a-Sn-Al-In-O (cation ratio Sn:Al:In = 45:28:27) by r2SCAN+rVV10 (remark: a learned potential made the glass) → phonon heat capacity Cv(100 K) in the harmonic approximation 0.165 J/(g K), phonon heat capacity Cv(150 K) in the harmonic approximation 0.252 J/(g K), phonon heat capacity Cv(200 K) in the harmonic approximation 0.323 J/(g K), phonon heat capacity Cv(250 K) in the harmonic approximation 0.377 J/(g K), phonon heat capacity Cv(300 K) in the harmonic approximation 0.418 J/(g K), phonon heat capacity Cv(400 K) in the harmonic approximation 0.470 J/(g K)
Rb3La2YO6 (space group C2/m) by DFT-r2SCAN → Rb 4p orbital occupancy per atom 5.9, DOS-weighted average of E − E_VBM over occupied Rb 4p states -10.09 eV, La 5d orbital occupancy per atom 1.2, DOS-weighted average of E − E_VBM over occupied La 5d states -1.50 eV, La 4f orbital occupancy per atom 0.2, DOS-weighted average of E − E_VBM over occupied La 4f states -0.61 eV
Ba2YAlSe5 (space group P-1, triclinic), Cr_Y center, under the most favorable growth conditions for the defect by r2SCAN+rVV10 with HSE06 band edges (remark: further charges may be stable) → defect formation energy at mid-gap 0.66 eV
Cd(CH4N2S)2(SCN)2·2H2O (space group P-1, triclinic), S_O center, chemical potentials set by the host's decomposition products by r2SCAN+rVV10 with HSE06 band edges (remark: further charges may be stable) → defect formation energy at mid-gap 0.55 eV
PdAu2Zn2 (space group R-3m, rhombohedral) by MS0 → density of states within about 0.2 eV of the Fermi energy 0.205 states/eV per atom
Ru2IrO6 (space group P321, trigonal) by DFT-r2SCAN → Ru 4d PDOS at EF (states/eV/Ru atom) 0.72, Ir 5d PDOS at EF (states/eV/Ir atom) 0.62, O 2p PDOS at EF (states/eV/O atom) 0.19
I4/mmm Ca4As2O(001) on Fm-3m MgO(100) by r2SCAN+rVV10 → work of separation W_sep 0.644 J m-2, closest atomic contact across the interface 2.47 Å, interface dipole 0.688 eV
Li4CoIrO6 (space group C2) by DFT-HSE06 → largest unsigned sphere-projected magnetic moment among iridium sites 0.90 μB, largest unsigned sphere-projected magnetic moment among oxygen sites 0.18 μB
MgAlTaWN4 (space group Pmn21), (110) surface by DFT-r2SCAN → surface energy per unit area 2.55 J m-2
CaPtP2O7 (space group Imma) by DFT-r2SCAN → energy separation between the two highest valence bands 1.65 eV
Hf5Sn4 (space group P63/mcm), Sb substituting for Sn (8-fold site), 1 in 16 by DFT-r2SCAN → density of states within about 0.4 eV of the Fermi energy 0.456 states/eV per atom
PbZn2(BO3)2 (space group Pccn, orthorhombic) by DFT-r2SCAN → dE_g/dP -11.0 meV/GPa, calculated volumetric deformation potential of the energy gap 0.52 eV, calculated direct band gap deformation potential ∂Eg,dir/∂ln V 0.52 eV, bulk modulus B 47.2 GPa
Sr6AlSi2 (space group C2/m, monoclinic) by DFT-r2SCAN → electron count per formula unit in the interstitial region 0.68
Na2Se (space group P63/mmc) by DFT-r2SCAN → mass density 3.06 g/cm^3, E_compound − E_competing phases 86 meV per atom, E_coh 2.74 eV per atom [experiment: Na2Se (Fm-3m): density 2.625 g/cm³ (283 K), cohesive energy 2.72 eV per atom (heats of formation)]
Cs2WBr6(110) surface (space group Fm-3m, cubic), film thickness 11.2 Å by DFT-HSE06 (remark: doubtful) → calculated direct band gap 0.599 eV
MgHg3S2Te2 (space group Amm2, orthorhombic), using the CdHg3S2Te2 cell parameters by PET-OMAD-S (machine-learned potential) (remark: without LO-TO splitting) → highest phonon wavenumber at q = 0 (without LO–TO splitting) 293 cm⁻¹
yavapaiite-type BaHf(PO4)2 by r2SCAN+rVV10 → net magnetic moment μ 0.00 μB/atom
HfV3N2 (space group Amm2, orthorhombic) by r2SCAN+rVV10 → density of states within about 0.2 eV of the Fermi energy 0.829 states/eV per atom
NaLiMn(CO3)(PO4) (space group P2_1, monoclinic) by DFT-HSE06 → largest unsigned sphere-projected magnetic moment among manganese sites 3.34 μB
PTe2O7 (space group Pca21) by DFT-r2SCAN → net magnetic moment μ 0.00 μB/atom
VFeCoGa (space group F-43m, cubic) by r2SCAN+DMFT at 600 K with a fixed double counting, paramagnetic → Eg (DMFT, paramagnetic) 0.0 eV, instantaneous on-site magnetic moment m_inst (DMFT) 1.792 μB, long-lived local magnetic moment (DMFT) 0.62 μB
Ta2CrIr (space group P4/mmm, tetragonal), biaxial ε∥ = -2.4%, (001) plane by PET-OMAD-S (machine-learned potential) → minimum optical phonon frequency ω_min at the Γ point (imaginary modes negative) 105.7 cm⁻¹
La3GaO6 (space group Cmc21), (110) surface by DFT-r2SCAN → ΔE_ads of undissociated H2 at the r²SCAN level -0.12 eV
Al6N5P (space group P31m), -1.2% biaxial strain in the (0001) plane by DFT-r2SCAN (remark: without LO-TO splitting) → highest phonon wavenumber at q = 0 (without LO–TO splitting) 754 cm⁻¹